Q: What does DFT (r2SCAN) give for wurtzite beryllium monoxide?
A: The VBM shift per unit temperature at 300 K excluding lattice expansion is 0.15 meV/K, the VBM ZPR (fixed lattice) is 398 meV and the valence band edge shift at 300 K (fixed lattice) is 415 meV.

Q: What does DFT (r2SCAN) give for Ag3P11 in Cm?
A: The temperature coefficient of the conduction band edge at 300 K (fixed lattice) is -0.24 meV/K, the zero-point renormalization of the conduction band minimum at fixed lattice parameters is -58 meV and the phonon-induced CBM shift at T = 300 K in a fixed cell is -102 meV.